Calculations on TaTiO4 [P2/c] with PBEsol+DMFT yield an electronic specific-heat coefficient γ of 43.086 mJ/(mol K²).
With r2SCAN, we obtain for Mg3In2Bi [P4/mmm] an E_above_hull of 110 meV atom⁻¹, a cohesive energy of 2.13 eV per atom, a density of states at the Fermi level of 0.39 per eV per atom, a γ_bare of 5.58 mJ/(mol K²), a density ρ of 5.86 g/cc and an energy of formation including the spin-orbit interaction of -0.086 eV per atom.
Calculations on CoIr2Zr4 [R-3m] with PBEsol+DMFT yield an electronic specific-heat coefficient γ of 27.510 mJ/(mol K²).
With r2SCAN, we obtain for CoNi3Se4 [P-43m] an E_above_hull of 49 meV atom⁻¹, a cohesive energy of 3.89 eV per atom, a density of states at the Fermi level of 0.63 per eV per atom, a γ_bare of 11.92 mJ/(mol K²) and a density ρ of 6.14 g/cc.
With r2SCAN, we obtain for Zn7Ni2Ba2 [P-1] an E_above_hull of 66 meV atom⁻¹, a cohesive energy of 2.33 eV per atom, a density of states at the Fermi level of 0.44 per eV per atom, a γ_bare of 11.6 mJ/(mol K²) and a density ρ of 6.25 g/cc.
Calculations on MnBa4As4 [P42/nmc] with r²SCAN+rVV10 yield an E_above_hull of 106 meV atom⁻¹, a cohesive energy of 3.88 eV per atom, a density of states at the Fermi level of 0.36 per eV per atom, a γ_bare of 7.65 mJ/(mol K²) and a density ρ of 5.00 g/cc.
Calculations on NbS [P-6m2] with PET-OMAD-S (machine-learned potential) yield a 298.15 K entropy of 51.54 J/(mol K).
With r2SCAN, we obtain for Al3Ag8Sr3 [C2/m] an E_above_hull of 58 meV atom⁻¹, a cohesive energy of 3.02 eV per atom, a density of states at the Fermi level of 0.42 per eV per atom, a γ_bare of 13.9 mJ/(mol K²) and a density ρ of 6.43 g/cc.
Calculations on MgBaPF [P4/nmm] with r2SCAN yield a softest optical mode frequency at q = 0 (negative if unstable) of 77.38 1/cm, an orientation-averaged linear thermal expansion coefficient αL(300 K) of 13.88 ppm/°C, an average Grüneisen parameter at room temperature of 1.260, a molar heat capacity at constant pressure and 300 K of 92.56 J/(mol K) and a 298.15 K entropy of 118.52 J/(mol K).
Calculations on InTe5 [Cm] with r²SCAN+rVV10 yield an E_above_hull of 97 meV atom⁻¹, a cohesive energy of 2.61 eV per atom, a density of states at the Fermi level of 0.62 per eV per atom, a γ_bare of 8.76 mJ/(mol K²), a density ρ of 6.66 g/cc and an energy of formation including the spin-orbit interaction of -0.088 eV per atom.
With r²SCAN+rVV10, we obtain for B0.58Ge0.18Si0.18Zn0.06O1.65 glass (remark: a learned potential made the glass; the cells have voids) a vibrational entropy at 300 K of 1.85 k_B per atom and an energy of zero-point motion of 112 meV atom⁻¹.
With r2SCAN, we obtain for Sn2AuIrLa [P21/m] an E_above_hull of 0.0 meV atom⁻¹, a cohesive energy of 4.92 eV per atom, a density of states at the Fermi level of 0.49 per eV per atom, a γ_bare of 5.80 mJ/(mol K²), a density ρ of 10.98 g/cc and an energy of formation including the spin-orbit interaction of -0.715 eV per atom.
With r2SCAN, we obtain for SnInMn4C2 [P-6m2] an E_above_hull of 95 meV atom⁻¹, a cohesive energy of 4.22 eV per atom, a density of states at the Fermi level of 0.38 per eV per atom, a γ_bare of 7.20 mJ/(mol K²), a density ρ of 7.49 g/cc and an energy of formation including the spin-orbit interaction of 0.005 eV per atom.
Calculations on Cu3Ta [P4/nmm] with r²SCAN, harmonic, at constant volume yield a harmonic phonon specific heat Cph at 298 K using the r2SCAN functional of 94.8 J/(mol K).
Calculations on Pt3Ni3Cd2 [Pmmm] with PBEsol+DMFT yield an electronic specific-heat coefficient γ of 77.448 mJ/(mol K²).
With r2SCAN, we obtain for CoFeAs [P-62m] a constant-volume heat capacity (Cv, 50 K) of 15.9 J/(mol K), a constant-volume heat capacity (Cv, 100 K) of 42.0 J/(mol K), a constant-volume heat capacity (Cv, 200 K) of 63.3 J/(mol K), a constant-volume heat capacity (Cv, 298 K) of 69.3 J/(mol K), a constant-volume heat capacity (Cv, 600 K) of 73.5 J/(mol K) and a constant-volume heat capacity (Cv, 1000 K) of 74.4 J/(mol K).
With r2SCAN, we obtain for Zn2PtLa [Cmcm] an E_above_hull of 11 meV atom⁻¹, a cohesive energy of 3.91 eV per atom, a density of states at the Fermi level of 0.43 per eV per atom, a γ_bare of 4.04 mJ/(mol K²), a density ρ of 9.61 g/cc and an energy of formation including the spin-orbit interaction of -0.756 eV per atom.
Calculations on BaPdNiGa [R3m] with PBEsol+DMFT yield an electronic specific-heat coefficient γ of 6.040 mJ/(mol K²).
With r2SCAN, we obtain for CuSrSF [P4/nmm] an orientation-averaged linear thermal expansion coefficient αL(300 K) of 21.20 ppm/°C, an average Grüneisen parameter at room temperature of 2.072, a molar heat capacity at constant pressure and 300 K of 96.24 J/(mol K) and a 298.15 K entropy of 132.12 J/(mol K).
Calculations on TaRhCoCd [I-4m2] with PBEsol+DMFT yield an electronic specific-heat coefficient γ of 4.684 mJ/(mol K²).
With r²SCAN+rVV10, harmonic, at constant volume, we obtain for PtCaGe2Te6 [R-3m] a harmonic phonon specific heat Cph at 298 K using the r2SCAN functional of 243 J/(mol K).
Calculations on Al0.5Si0.5OxNy glass (N/(N+O) = 0.07) with r²SCAN+rVV10 (remark: a learned potential made the glass) yield a vibrational entropy at 300 K of 1.61 k_B per atom and an energy of zero-point motion of 98.8 meV atom⁻¹.
Calculations on Cu2Pd3Mn2 [C2/m] with r2SCAN yield an E_above_hull of 48 meV atom⁻¹, a cohesive energy of 4.11 eV per atom, a density of states at the Fermi level of 0.38 per eV per atom, a γ_bare of 6.30 mJ/(mol K²) and a density ρ of 9.48 g/cc.
Calculations on the PdSb intermetallic with r2SCAN yield a volumetric change from elements to compound of -11.33 %, a formation enthalpy of -84.16 kJ/mol and an energy above competing phases of -6.58 kJ/mol.